{"formula": "BaCuTeF", "sg": "No. 129", "xc": "PBE+D3", "cell volume V [Å³]": 179.2, "number of formula units Z": 2, "volume per atom [Å³]": 22.40}
{"formula": "In5NAs4", "sg": "No. 160", "xc": "DFT-LDA", "unit cell volume (hexagonal axes, 30 atoms) [Å³]": 756.7, "volume per atom [Å³]": 25.22}
{"formula": "Li2HgSnTe4", "sg": "No. 82", "xc": "r2SCAN meta-GGA", "volume of the unit cell (16 atoms) [Å³]": 534.4}
{"formula": "KInP", "sg": "No. 2", "xc": "r²SCAN+D3(BJ)", "unit cell volume [Å³]": 170.9, "number of formula units Z": 2}